Simulation summary

According to r2SCAN, Mg3Ni4As4 in Immm, orthorhombic has a 3d-projected electron count per Ni site in the occupied bands of 8.9, an occupied Ni 3d band centre relative to EF of -2.10 eV, a 4s-projected electron count per As site in the occupied bands of 1.7, an occupied As 4s band centre relative to EF of -12.13 eV, a 4p-projected electron count per As site in the occupied bands of 4.3 and an occupied As 4p band centre relative to EF of -4.46 eV.
According to r2SCAN, YMgIn in P-62m has a 4d-projected electron count per Y site in the occupied bands of 2.1, an occupied Y 4d band centre relative to EF of -1.82 eV, a 5s-projected electron count per In site in the occupied bands of 1.3, an occupied In 5s band centre relative to EF of -6.03 eV, a 5p-projected electron count per In site in the occupied bands of 3.2 and an occupied In 5p band centre relative to EF of -2.00 eV.
At the r2SCAN+rVV10 level, C7H11CuI2N2 in C2/m, monoclinic shows a 2p-projected electron count per N site in the occupied bands of 3.3, a centroid of the occupied N 2p PDOS (E_VBM = 0) of -7.23 eV, a 1s-projected electron count per H site in the occupied bands of 0.6, a centroid of the occupied H 1s PDOS (E_VBM = 0) of -6.91 eV, a 3d-projected electron count per Cu site in the occupied bands of 9.9 and a centroid of the occupied Cu 3d PDOS (E_VBM = 0) of -1.03 eV.
At the r2SCAN+rVV10 level, In2BiSb in P-4m2, tetragonal shows a 5s-projected electron count per In site in the occupied bands of 1.2, an occupied In 5s band centre relative to EF of -5.78 eV, a 5p-projected electron count per In site in the occupied bands of 1.8, a 6s-projected electron count per Bi site in the occupied bands of 1.6, an occupied Bi 6s band centre relative to EF of -10.96 eV and a 6p-projected electron count per Bi site in the occupied bands of 3.4.
According to r2SCAN, Sc3Ni2Ga9 in Immm has a 4p-projected electron count per Ga site in the occupied bands of 2.3 and an occupied Ga 4p band centre relative to EF of -3.92 eV.
According to r2SCAN, Y2PdGa10 in I4/mmm, tetragonal has a 4p-projected electron count per Ga site in the occupied bands of 2.1 and an occupied Ga 4p band centre relative to EF of -4.07 eV.
At the r2SCAN+rVV10 level, HgI2Cl8 in C2/c, monoclinic shows a 5d-projected electron count per Hg site in the occupied bands of 9.9, a centroid of the occupied Hg 5d PDOS (E_VBM = 0) of -5.56 eV, a 5p-projected electron count per I site in the occupied bands of 4.0, a 3p-projected electron count per Cl site in the occupied bands of 5.4 and a centroid of the occupied Cl 3p PDOS (E_VBM = 0) of -2.00 eV.
At the r2SCAN+rVV10 level, C30H24F8N4O8 in P-1, triclinic shows a 2p-projected electron count per N site in the occupied bands of 3.2, a centroid of the occupied N 2p PDOS (E_VBM = 0) of -5.58 eV, a 2p-projected electron count per F site in the occupied bands of 5.2 and a centroid of the occupied F 2p PDOS (E_VBM = 0) of -6.40 eV.
At the r2SCAN level, RhPd6Ag in P4/mmm, tetragonal shows a 4d-projected electron count per Rh site in the occupied bands of 8.1, an occupied Rh 4d band centre relative to EF of -2.51 eV, a 4d-projected electron count per Pd site in the occupied bands of 9.3, an occupied Pd 4d band centre relative to EF of -2.57 eV, a 4d-projected electron count per Ag site in the occupied bands of 9.8 and an occupied Ag 4d band centre relative to EF of -4.22 eV.
At the r2SCAN+rVV10 level, Li2SeBr6 in P-31m shows a 4p-projected electron count per Se site in the occupied bands of 3.2, a 4p-projected electron count per Br site in the occupied bands of 5.4 and a centroid of the occupied Br 4p PDOS (E_VBM = 0) of -1.24 eV.
According to r2SCAN, Ge13Si18P in Pm has a 3p-projected electron count per P site in the occupied bands of 3.5 and an occupied P 3p band centre relative to EF of -5.82 eV.
According to r2SCAN, Cr2Mn4Zn3N3 in C2/c, monoclinic has a 3d-projected electron count per Cr site in the occupied bands of 4.9, an occupied Cr 3d band centre relative to EF of -2.52 eV, a 3d-projected electron count per Mn site in the occupied bands of 5.5, an occupied Mn 3d band centre relative to EF of -3.07 eV, a 3d-projected electron count per Zn site in the occupied bands of 10 and an occupied Zn 3d band centre relative to EF of -7.41 eV.
According to r2SCAN+rVV10, BaAg2VSe3S in P1, triclinic has a 4d-projected electron count per Ag site in the occupied bands of 9.8, an occupied Ag 4d band centre relative to EF of -4.30 eV, a 5p-projected electron count per Ba site in the occupied bands of 6.0, an occupied Ba 5p band centre relative to EF of -13.33 eV, a 3d-projected electron count per V site in the occupied bands of 3.7 and an occupied V 3d band centre relative to EF of -2.58 eV.
According to r2SCAN, FePSe in P2_1/c, monoclinic has a 3d-projected electron count per Fe site in the occupied bands of 7.0, a centroid of the occupied Fe 3d PDOS (E_VBM = 0) of -1.38 eV, a 3p-projected electron count per P site in the occupied bands of 3.4, a centroid of the occupied P 3p PDOS (E_VBM = 0) of -3.59 eV, a 4p-projected electron count per Se site in the occupied bands of 4.3 and a centroid of the occupied Se 4p PDOS (E_VBM = 0) of -3.80 eV.
According to r2SCAN, La2NiScSe5 in Cmc2_1, orthorhombic has a 4p-projected electron count per Se site in the occupied bands of 4.6 and an occupied Se 4p band centre relative to EF of -3.40 eV.
At the r2SCAN+rVV10 level, Sr2NAt in R-3m, rhombohedral shows a 2p-projected electron count per N site in the occupied bands of 4.8, a centroid of the occupied N 2p PDOS (E_VBM = 0) of -0.35 eV, a 6p-projected electron count per At site in the occupied bands of 5.7 and a centroid of the occupied At 6p PDOS (E_VBM = 0) of -2.90 eV.
At the r2SCAN level, YMg4Au5 in P4/mmm, tetragonal shows a 4d-projected electron count per Y site in the occupied bands of 2.3, an occupied Y 4d band centre relative to EF of -2.72 eV, a 5d-projected electron count per Au site in the occupied bands of 9.8 and an occupied Au 5d band centre relative to EF of -5.02 eV.
At the r2SCAN+rVV10 level, Ba3La3MgSe8 in R-3m, rhombohedral shows a 5p-projected electron count per Ba site in the occupied bands of 6.0, an occupied Ba 5p band centre relative to EF of -14.28 eV, a 5d-projected electron count per La site in the occupied bands of 1.8, a 4f-projected electron count per La site in the occupied bands of 0.2, an occupied La 4f band centre relative to EF of -2.97 eV and a 4p-projected electron count per Se site in the occupied bands of 5.0.
According to r2SCAN, NaHSO4·H2O in Cc, monoclinic has a 1s-projected electron count per H site in the occupied bands of 0.4, a centroid of the occupied H 1s PDOS (E_VBM = 0) of -6.59 eV, a 3p-projected electron count per S site in the occupied bands of 1.3, a centroid of the occupied S 3p PDOS (E_VBM = 0) of -5.97 eV, a 2p-projected electron count per O site in the occupied bands of 4.9 and a centroid of the occupied O 2p PDOS (E_VBM = 0) of -2.78 eV.
According to r2SCAN, Mg2Au3Al in Cmmm, orthorhombic has a 5d-projected electron count per Au site in the occupied bands of 9.7, an occupied Au 5d band centre relative to EF of -5.43 eV, a 3p-projected electron count per Al site in the occupied bands of 2.7 and an occupied Al 3p band centre relative to EF of -4.51 eV.
According to r2SCAN, Ba3LaPt2O9 in C2/c, monoclinic has a 5d-projected electron count per Pt site in the occupied bands of 7.5, an occupied Pt 5d band centre relative to EF of -4.02 eV, a 2p-projected electron count per O site in the occupied bands of 5.0 and an occupied O 2p band centre relative to EF of -2.75 eV.
At the r2SCAN+U level, Ba4CaCu2V4F28 in C2, monoclinic shows a 5p-projected electron count per Ba site in the occupied bands of 6.0, a centroid of the occupied Ba 5p PDOS (E_VBM = 0) of -11.56 eV, a 3d-projected electron count per Cu site in the occupied bands of 9.1, a centroid of the occupied Cu 3d PDOS (E_VBM = 0) of -2.35 eV, a 3d-projected electron count per V site in the occupied bands of 2.8 and a centroid of the occupied V 3d PDOS (E_VBM = 0) of -3.69 eV.
According to r2SCAN+rVV10, C7H8CuN4S2 in P-1, triclinic has a 1s-projected electron count per H site in the occupied bands of 0.6, a centroid of the occupied H 1s PDOS (E_VBM = 0) of -6.83 eV, a 3p-projected electron count per S site in the occupied bands of 4.6 and a centroid of the occupied S 3p PDOS (E_VBM = 0) of -2.44 eV.
According to r2SCAN+rVV10, Li2CdGeBr6 in R3, rhombohedral has a 4d-projected electron count per Cd site in the occupied bands of 10, a centroid of the occupied Cd 4d PDOS (E_VBM = 0) of -7.79 eV, a 4s-projected electron count per Ge site in the occupied bands of 2.0, a centroid of the occupied Ge 4s PDOS (E_VBM = 0) of -5.93 eV, a 4p-projected electron count per Ge site in the occupied bands of 1.6 and a 4p-projected electron count per Br site in the occupied bands of 5.5.
According to r2SCAN, YSc3Se6 in P2_1/m, monoclinic has a 4d-projected electron count per Y site in the occupied bands of 1.8, a 3d-projected electron count per Sc site in the occupied bands of 1.6, a 4p-projected electron count per Se site in the occupied bands of 4.7 and a centroid of the occupied Se 4p PDOS (E_VBM = 0) of -2.62 eV.
According to r2SCAN, YNiGa2Al4 in P4/mmm, tetragonal has a 4p-projected electron count per Ga site in the occupied bands of 2.5, an occupied Ga 4p band centre relative to EF of -3.55 eV, a 3p-projected electron count per Al site in the occupied bands of 2.1 and an occupied Al 3p band centre relative to EF of -4.06 eV.
According to r2SCAN+rVV10, C22H18CuEr2N2O18 in P-1, triclinic has a 2p-projected electron count per N site in the occupied bands of 3.4, a centroid of the occupied N 2p PDOS (E_VBM = 0) of -5.16 eV, a 1s-projected electron count per H site in the occupied bands of 0.6, a centroid of the occupied H 1s PDOS (E_VBM = 0) of -5.81 eV, a 5d-projected electron count per Er site in the occupied bands of 1.1 and a centroid of the occupied Er 5d PDOS (E_VBM = 0) of -4.69 eV.
According to r2SCAN+rVV10, C2H2CuN3 in P-1, triclinic has a 1s-projected electron count per H site in the occupied bands of 0.6 and a centroid of the occupied H 1s PDOS (E_VBM = 0) of -7.96 eV.
At the r2SCAN level, Sn4O(PO4)2 in P2_1/c, monoclinic shows a 5s-projected electron count per Sn site in the occupied bands of 1.7, a centroid of the occupied Sn 5s PDOS (E_VBM = 0) of -3.78 eV, a 5p-projected electron count per Sn site in the occupied bands of 1.1, a centroid of the occupied Sn 5p PDOS (E_VBM = 0) of -3.46 eV, a 3p-projected electron count per P site in the occupied bands of 1.1 and a centroid of the occupied P 3p PDOS (E_VBM = 0) of -6.30 eV.
According to r2SCAN+rVV10, Ca4Sb2S in I4/mmm, tetragonal has a 5s-projected electron count per Sb site in the occupied bands of 1.8, a centroid of the occupied Sb 5s PDOS (E_VBM = 0) of -8.31 eV, a 5p-projected electron count per Sb site in the occupied bands of 4.9, a centroid of the occupied Sb 5p PDOS (E_VBM = 0) of -1.40 eV, a 3p-projected electron count per S site in the occupied bands of 5.4 and a centroid of the occupied S 3p PDOS (E_VBM = 0) of -4.23 eV.
At the r2SCAN level, Pb2UO5 in C2/c, monoclinic shows a 6s-projected electron count per Pb site in the occupied bands of 1.8, a centroid of the occupied Pb 6s PDOS (E_VBM = 0) of -5.50 eV, a 6p-projected electron count per Pb site in the occupied bands of 0.9, a centroid of the occupied Pb 6p PDOS (E_VBM = 0) of -3.04 eV, a 6d-projected electron count per U site in the occupied bands of 1.7 and a centroid of the occupied U 6d PDOS (E_VBM = 0) of -3.58 eV.
At the r2SCAN level, Mg7PtGe2 in P3m1, trigonal shows a 5d-projected electron count per Pt site in the occupied bands of 9.5, an occupied Pt 5d band centre relative to EF of -3.47 eV, a 4s-projected electron count per Ge site in the occupied bands of 1.7, an occupied Ge 4s band centre relative to EF of -8.57 eV, a 4p-projected electron count per Ge site in the occupied bands of 4.5 and an occupied Ge 4p band centre relative to EF of -2.40 eV.